With DFT-r2SCAN, we obtain for orthorhombic ZnSnN2 in Pna21 a max. polar LO freq. of 694 1/cm.